r²SCAN+rVV10 gives ThCl3 in P6_3/mmc a net moment m per formula unit of 0.00 Bohr magnetons.

r²SCAN+rVV10 predicts that Cs2ZnSnTe4 in I-42m has a net moment m per formula unit of 0.00 Bohr magnetons.